Simulation summary

Formula, Space group, System, Functional, Remark, Result, observed
Zr2MnZn6, P-3m1, -, DFT-r2SCAN, -, magnitude of the Mn quadrupole coupling constant 12.3 MHz; highest zero-field quadrupole resonance frequency of the Mn nuclei 3.69 MHz; Vzz at the Zn nucleus 2.27 ×10²¹ V/m²; asymmetry parameter η of the Zn EFG tensor 0.29; magnitude of the Zn quadrupole coupling constant 6.69 MHz; highest zero-field quadrupole resonance frequency of the Zn nuclei 1.97 MHz, -
scheelite-type barium tungstate, I4_1/a, -, "a photodiode's simulation (drift-diffusion, with HSE06's gap and AMSET on r2SCAN's bands)", -, product of 3 dB bandwidth and QE 0.00 GHz; quantum efficiency under 248 nm illumination 0.00 %, -
ZrNbC2, R-3m, -, DFT-r2SCAN, -, K0 271 GPa, -
Rb2GeTe3, C2/m, -, r2SCAN+rVV10, -, average Bader volume of Rb 31.3 Å³; average Bader volume of Ge 20.6 Å³; average Bader volume of Te 54.0 Å³, -
Sr2NiPdIn4, Amm2, -, DFT-r2SCAN, -, reflectance dip wavelength 620 nm; reflectance at the dip 49 %, -
Na6OPo2, P-3m1, -, DFT-r2SCAN, -, mean atomic volume 24.6 Å³ per atom, -
amorphous Y2O3, -, "Au on Y's site, mean over sites", DFT-HSE06, this method missed its lab check; a learned potential made the glass; only 2 of 6 sites gave a value, ε_vert(0→+1) − E_VBM -0.06 eV; Ec − E_vert(0→+1) 5.32 eV, -
Li4In11Sb, I4/mmm, -, r2SCAN+rVV10, -, ratio of the two largest principal plasma energies (smaller/larger) 1; planar-surface αs 15 %; visible light transmittance of a film 10 nm thick 17 %; plasmonic quality factor −ε1/ε2 at 532 nm 2.18; reflectance R at λ = 532 nm 85 %; polarization contrast in reflectance at 532 nm 3 points, -
SrEr2O4, Pnma, "(001) slab, top layer O, then O and Sr, from the bulk band edges", DFT-HSE06, 4f levels left out, surface electron affinity 0.97 eV, -
tetragonal lanthanum oxychloride, P4/nmm, temp. 600 K, DFT-r2SCAN, -, frequency ω at which the normalized cumulative κL reaches 50% 79 1/cm; frequency ω at which the normalized cumulative κL reaches 90% 354 1/cm, -
FePd5Cu6, Immm, "(001) slab, 5.7-Å-thick slab", DFT-PBEsol, -, magnetization M 0.34 μB/atom, -
CuAu-ordered copper indium sulfide, P-4m2, biaxially strained by -1.5% in the (110) plane, DFT (LDA), -, min. optical phonon freq. at Γ (imag. as negative) 58.46 1/cm, -
NiGa2Al6, Immm, -, DFT-r2SCAN, -, real part of the dielectric function at 633 nm 28; imaginary relative permittivity (2nk) at 633 nm 22, -
ordered Cs0.6Li0.4I, Imm2, -, DFT-r2SCAN, -, hole effective mass mh* harmonically averaged over directions 1.011 m₀, -
W5Si3-type pentavanadium trisilicide, -, -, DFT-r2SCAN, -, elastic shear modulus 135 GPa; Young's modulus 331 GPa; Poisson's ratio (μ) 0.23; crystal density 5.41 g/cm3; B 203 GPa; AU 0.06, "shear modulus = 101 GPa, Young's modulus = 257 GPa (D8m), Poisson's ratio = 0.271, density = 5.32 g/cm³ (tetragonal, calculated from X-ray cell)"
La2Ru2Al, Immm, -, DFT-r2SCAN, -, bare plasma frequency ωpl 4.15 eV; root-mean-square Fermi velocity 5.13 ×10⁵ m/s; ρλ 15.2 ×10⁻¹⁶ Ω m²; smallest principal plasma frequency 3.20 eV; largest principal value of ωp 5.18 eV; product of bulk resistivity and mean free path (ρ0λ) along the optimal axis 9.65 ×10⁻¹⁶ Ω m², -